DFT results

## PtCu2Au (P4/mmm)
r2SCAN meta-GGA results
bare conduction-electron plasma energy E$_{p}$: 6.50 eV
minimum Drude plasma frequency over polarization directions: 6.33 eV
−Re(ε)/Im(ε) at a wavelength of 633 nm: 0.56
solar absorptance α$_{s}$ (opaque): 34 %
fraction of daylight transmitted by a 10-nm-thick film: 26 %
hyperbolic bandwidth: 0.00 eV

## tetragonal Ti$_{2}$Pd$_{2}$Cu$_{2}$GaAl (P$\bar{4}$m2)
r2SCAN meta-GGA results
bare conduction-electron plasma energy E$_{p}$: 3.22 eV
lowest bulk plasmon energy: 14.62 eV
solar absorptance α$_{s}$ (opaque): 49 %
fraction of daylight transmitted by a 10-nm-thick film: 33 %
hyperbolic bandwidth: 0.00 eV
interband ε$_{2}$ averaged over 800–2500 nm: 32

## monoclinic Sr$_{3}$Au$_{4}$Zn$_{2}$ (C2/m)
r2SCAN meta-GGA results
bare conduction-electron plasma energy E$_{p}$: 4.30 eV
minimum Drude plasma frequency over polarization directions: 3.39 eV
lowest bulk plasmon energy: 7.27 eV
−Re(ε)/Im(ε) at a wavelength of 633 nm: 0.46
solar absorptance α$_{s}$ (opaque): 37 %
fraction of daylight transmitted by a 10-nm-thick film: 37 %

## monoclinic Ni$_{7}$Sn$_{3}$ (C2/m)
r2SCAN meta-GGA results
bare conduction-electron plasma energy E$_{p}$: 3.78 eV
minimum Drude plasma frequency over polarization directions: 3.04 eV
lowest bulk plasmon energy: 16.15 eV
−Re(ε)/Im(ε) at a wavelength of 633 nm: 0.45
solar absorptance α$_{s}$ (opaque): 39 %
fraction of daylight transmitted by a 10-nm-thick film: 32 %